Computed values

According to HSE06 hybrid DFT, C7H6N4Zn (C2/c) has an ε∞ of 2.48, a refractive index of 1.57, a refractive index anisotropy (Δn) of 0.141, a normal-incidence reflectivity from ε∞ of 0.050 and an electronic polarizability of 16.6 Å³ per formula unit.
At the r2SCAN meta-GGA level, BaF5IPb2 (P4/nmm) shows an ε∞ of 3.83, an ε_ion of 18.7, a refractive index of 1.96, a refractive index anisotropy (Δn) of 0.134, a normal-incidence reflectivity from ε∞ of 0.105 and an electronic polarizability of 21.2 Å³ per formula unit.
According to r²SCAN+U and HSE06, GeMnO5Sn (C2/c) (remark: has imaginary modes) has an ε∞ of 3.57, a refractive index of 1.89, a refractive index anisotropy (Δn) of 0.060, a normal-incidence reflectivity from ε∞ of 0.095, an electronic polarizability of 10.8 Å³ per formula unit and a max. polar LO freq. of 852 cm^-1.
At the HSE06 hybrid DFT level, GaAl3As4 (P-43m) shows an ε∞ of 8.78, a refractive index of 2.96, a refractive index anisotropy (Δn) of 0.000, a normal-incidence reflectivity from ε∞ of 0.245 and an electronic polarizability of 31.5 Å³ per formula unit. Measurements on Al0.75Ga0.25As (alloy, F-43m) find a refractive index of 3.08 (film, at 1310 nm, m-line grating coupling).
At the r²SCAN+U and HSE06 level, Fe3OF5 (C2/m) shows an ε∞ of 2.91, an ε_ion of 5.28, a refractive index of 1.71, a refractive index anisotropy (Δn) of 0.107, a normal-incidence reflectivity from ε∞ of 0.068 and an electronic polarizability of 9.85 Å³ per formula unit.
At the HSE06 hybrid DFT level, Ba2Cu2Te2S (C2/m) shows an ε∞ of 7.14, a refractive index of 2.67, a refractive index anisotropy (Δn) of 0.106, a normal-incidence reflectivity from ε∞ of 0.207 and an electronic polarizability of 30.5 Å³ per formula unit.
According to HSE06 hybrid DFT, AsCrS (P2_13) has an ε∞ of 12.2, a refractive index of 3.50, a refractive index anisotropy (Δn) of 0.000, a normal-incidence reflectivity from ε∞ of 0.309 and an electronic polarizability of 9.93 Å³ per formula unit.
According to r²SCAN+U and PBEsol+U, HfV3S6 (P6322) (remark: has imaginary modes) has an ε∞ of 15.3, a refractive index of 3.91, a refractive index anisotropy (Δn) of 0.809, a normal-incidence reflectivity from ε∞ of 0.351, an electronic polarizability of 37.2 Å³ per formula unit and a max. polar LO freq. of 403 cm^-1.
At the HSE06 hybrid DFT level, 12R-F6FeLiRb2 shows an ε∞ of 2.22, a refractive index of 1.49, a refractive index anisotropy (Δn) of 0.003, a normal-incidence reflectivity from ε∞ of 0.039 and an electronic polarizability of 9.81 Å³ per formula unit.
At the r2SCAN meta-GGA level, Cs2Sn(IO3)6 (R-3) shows an ε∞ of 3.62, an ε_ion of 6.35, a refractive index of 1.90, a refractive index anisotropy (Δn) of 0.025, a normal-incidence reflectivity from ε∞ of 0.097 and an electronic polarizability of 52.5 Å³ per formula unit.
At the HSE06 hybrid DFT level, BaNb2O11V2 (R-3m) shows an ε∞ of 4.10, a refractive index of 2.02, a refractive index anisotropy (Δn) of 0.116, a normal-incidence reflectivity from ε∞ of 0.115 and an electronic polarizability of 30.5 Å³ per formula unit.
According to HSE06 hybrid DFT, BFO4Pb3 (Pbcm) has an ε∞ of 4.35, a refractive index of 2.09, a refractive index anisotropy (Δn) of 0.098, a normal-incidence reflectivity from ε∞ of 0.124 and an electronic polarizability of 18.3 Å³ per formula unit.
At the r2SCAN meta-GGA level, Bi2O3 (P21/c) shows an ε∞ of 5.71, an ε_ion of 41.1, a refractive index of 2.39, a refractive index anisotropy (Δn) of 0.139, a normal-incidence reflectivity from ε∞ of 0.168 and an electronic polarizability of 12.3 Å³ per formula unit. In experiments on Bi2O3 (monoclinic, P21/c), the refractive index is 2.45 (at 589 nm, only one index listed).
According to r2SCAN meta-GGA, B2FO4Sb (P3_2) has an ε∞ of 3.49, an ε_ion of 11.4, a refractive index of 1.87, a refractive index anisotropy (Δn) of 0.059, a normal-incidence reflectivity from ε∞ of 0.092 and an electronic polarizability of 9.15 Å³ per formula unit.
At the r2SCAN meta-GGA level, Ba2HfO6Ti (P4mm) shows an ε∞ of 4.77, an ε_ion of 40.5, a refractive index of 2.18, a refractive index anisotropy (Δn) of 0.071, a normal-incidence reflectivity from ε∞ of 0.138 and an electronic polarizability of 18.3 Å³ per formula unit.
At the r2SCAN meta-GGA level, MgO11P4 (P2_1/c) shows an ε∞ of 2.35, an ε_ion of 2.40, a refractive index of 1.53, a refractive index anisotropy (Δn) of 0.034, a normal-incidence reflectivity from ε∞ of 0.044 and an electronic polarizability of 15.4 Å³ per formula unit.